Simulation summary

RbTlS4 (#1) / r2SCAN+rVV10 / unit cell volume 170.6 Å³ / number of formula units Z 1
C6At6 (P21/c) / rVV10 / conventional cell volume (Z = 2) 642.0 Å³
Zn (Fm-3m) / GGA-PBEsol / unit-cell volume (4 atoms) 56.77 Å³
CaGa2Te4 (#111) / GGA-PBEsol / unit cell volume (7 atoms) 250.9 Å³ / volume per atom 35.84 Å³
K8Nb2O9 (#2) / r²SCAN / unit cell volume (Z = 1) 380.8 Å³ / volume per atom 20.04 Å³
InGa5Sb6 (#157) / GGA-PBEsol / volume of the conventional unit cell (12 atoms) 353.4 Å³
PbZnSSe (#160) / GGA-PBEsol / unit-cell volume (hexagonal axes, Z = 3) 264.2 Å³ / volume per atom 22.01 Å³
RbCsAu4P2 (#22) / r²SCAN / unit cell volume 1053 Å³ / number of atoms in the cell 32